DFT results

- Bi3Sr6Sb in P2_1/c, No. 14: r²SCAN+rVV10 effective mass of electrons 0.14 m_e
- ZnSr2PN in P2_1/m, No. 11: r2SCAN meta-GGA effective mass of electrons 0.84 m_e
- SrV2PdSe8 in P-3: vdW-DF-cx (remark: doubtful: the gap is so narrow that the bands may be inverted) effective mass of electrons 0.50 m_e
- Sn2BaTe3 in Pmc2_1, No. 26: r²SCAN+rVV10 effective mass of electrons 0.27 m_e